First-principles data

## hexagonal ZrNiP (#187)
DFT-PBEsol results
cell volume: 43.23 Å³
number of formula units Z: 1
volume per atom: 14.41 Å³

## ErYO2Se (P3m1)
DFT (r2SCAN) results
unit cell volume (Z = 1): 84.85 Å³

## monoclinic copper antimony disulfide (#12)
PET-MAD-S 1.6 (machine-learned potential) results
cell volume: 151.2 Å³
number of atoms in the cell: 8

## Ti3Sb (Pm-3m)
PET-OMat-S (machine-learned potential) results
volume of the unit cell: 71.34 Å³
number of formula units Z: 1
volume per atom: 17.84 Å³

## monoclinic Ge$_3$Si$_2$C (#8)
PET-OMAD-S (machine-learned potential) results
unit cell volume (Z = 2): 208.7 Å³

## La2AgHg (Fm-3m)
DFT-PBEsol results
unit-cell volume (16 atoms): 438.3 Å³

## α-iron
DFT-PBEsol results
unit cell volume (2 atoms): 21.97 Å³

## cubic TaMo$_2$ (#227)
DFT (r2SCAN) results
unit cell volume: 406.3 Å³
number of atoms in the cell: 24